DFT results

Compound & Symmetry & Method & Result \\
\hline
magnesium hexafluorostannate (MgSnF$_6$) & R-3, no. 148 & G0W0+BSE & binding energy of the lowest direct exciton 2.741 eV; energy of the lowest bright exciton 7.694 eV; refractive index at 589 nm with excitons 1.391 \\
AuBiO$_2$ & R-3m, no. 166 & r2SCAN shifted to the HSE06 gap & calculated onset above band gap 1.50 eV; onset of direct absorption at 10 per μm 3.60 eV; direct absorption at 589 nm 0.00 per μm; efficiency of an ideal solar cell 0.5 μm thick by direct absorption 2.0 % \\